{"compound": "CdZn3SeTe3", "space_group": "Amm2", "method": "DFT (PBEsol)", "volume of the unit cell [Å³]": 447.8, "number of formula units Z": 2, "volume per atom [Å³]": 27.98}
{"compound": "NaHTeO4", "space_group": "P21/c", "method": "DFT (PBE)", "unit-cell volume [Å³]": 416.4, "number of atoms in the cell": 28, "volume per atom [Å³]": 14.87}
{"compound": "Zn3P2S8", "space_group": "P-4n2", "method": "r2SCAN meta-GGA", "unit cell volume [Å³]": 557.7, "number of formula units Z": 2, "volume per atom [Å³]": 21.45}
{"compound": "ordered Ga0.4Al0.6As", "space_group": "C2", "method": "DFT (PBEsol)", "unit cell volume [Å³]": 456.7, "number of atoms in the cell": 20}
{"compound": "Pb3Hf2SnO9", "space_group": "P3m1", "method": "HSE06 hybrid DFT", "unit-cell volume [Å³]": 213.0, "number of atoms in the cell": 15, "volume per atom [Å³]": 14.20}
{"compound": "CeRu4B4", "space_group": "P4_2/n", "method": "r2SCAN meta-GGA", "unit cell volume (18 atoms) [Å³]": 223.4}
{"compound": "NaInSi2O6 clinopyroxene", "method": "DFT (PBE)", "cell volume [Å³]": 485.2, "number of atoms in the cell": 40, "volume per atom [Å³]": 12.13}
{"compound": "Ca2Li4Zn3Ga", "space_group": "P-4m2", "method": "MACE-MPA-0 (machine-learned potential)", "cell volume V (10 atoms) [Å³]": 207.1}
{"compound": "Ca2CuSi3", "space_group": "Imm2", "method": "r2SCAN meta-GGA", "volume of the unit cell (12 atoms) [Å³]": 236.9}
{"compound": "LiGeO2F", "space_group": "Pm", "method": "r2SCAN+rVV10", "unit cell volume (30 atoms) [Å³]": 262.5, "volume per atom [Å³]": 8.750}
{"compound": "HfVSn", "space_group": "I4/mmm", "method": "rev-vdW-DF2", "unit-cell volume (Z = 4) [Å³]": 234.5}
{"compound": "Cs2HgRhF6", "space_group": "Fm-3m", "method": "r2SCAN meta-GGA", "cell volume V (40 atoms) [Å³]": 730.8}
{"compound": "ferroelectric tin hexathiohypodiphosphate", "method": "r2SCAN+rVV10", "unit-cell volume (Z = 2) [Å³]": 467.0}
{"compound": "In2SbN", "space_group": "P-4m2", "method": "DFT (PBEsol)", "volume of the conventional unit cell (4 atoms) [Å³]": 94.46}
{"compound": "CdHgSSe", "space_group": "R3m", "method": "PBE+D3", "cell volume (hexagonal axes) [Å³]": 332.2, "number of atoms in the cell": 12}
{"compound": "Ho2Ni3Ga9", "space_group": "Cmcm", "method": "DFT (PBE)", "unit cell volume (56 atoms) [Å³]": 901.6, "volume per atom [Å³]": 16.10}
{"compound": "YPt2CdP", "space_group": "P4/nmm", "method": "DFT (PBEsol)", "unit cell volume [Å³]": 190.0, "number of formula units Z": 2, "volume per atom [Å³]": 19.00}
{"compound": "FeCoSi4", "space_group": "P4/mmm", "method": "DFT (PBE)", "unit cell volume [Å³]": 77.61, "number of formula units Z": 1}
{"compound": "Zn6Te5Se", "space_group": "Cm", "method": "Stillinger-Weber (force field)", "cell volume (24 atoms) [Å³]": 656.6}
{"compound": "HfInSeS", "space_group": "R3m", "method": "DFT (PBEsol)", "conventional cell volume (hexagonal axes, Z = 3) [Å³]": 274.9}
{"compound": "Ta2WVC2", "space_group": "Pm", "method": "r2SCAN meta-GGA", "unit-cell volume [Å³]": 76.38, "number of atoms in the cell": 6}
{"compound": "lanthanum carbide (LaC2)", "space_group": "Fm-3m", "method": "MACE-MPA-0 (machine-learned potential)", "volume of the unit cell (12 atoms) [Å³]": 210.4}
{"compound": "Sr2CuZn2Sb3", "space_group": "P6_3/mmc", "method": "DFT (PBEsol)", "conventional cell volume (16 atoms) [Å³]": 415.9}
{"compound": "In3GaN3As", "space_group": "P3m1", "method": "r2SCAN meta-GGA", "unit cell volume [Å³]": 137.0, "number of atoms in the cell": 8}